Simulation summary

| Compound | Symmetry | Functional | Result |
|---|---|---|---|
| MoN2Zr | P4/nmm | r2SCAN | unit cell volume 88.32 Å³; number of formula units Z 2; volume per atom 11.04 Å³ |
| Mo2TaV | P4/mmm | r2SCAN | unit cell volume (4 atoms) 62.04 Å³ |
| AsCsHK | P3m1 | PBEsol | unit cell volume (4 atoms) 125.7 Å³; volume per atom 31.43 Å³ |
| L10 PdZn | - | rVV10 | unit cell volume 29.58 Å³; number of formula units Z 1 |
| GaN2Sc | P-3m1 | SCAN+rVV10 | unit cell volume 97.34 Å³; number of atoms in the cell 8 |
| bcc V | - | r2SCAN | unit cell volume 26.49 Å³; number of atoms in the cell 2 |
| CuFe2Hf5 | P3m1 | r2SCAN | unit cell volume (80 atoms) 1425 Å³ |
| CN4Ti5 | R-3m | PBE | unit cell volume (hexagonal axes, 30 atoms) 291.3 Å³; volume per atom 9.709 Å³ |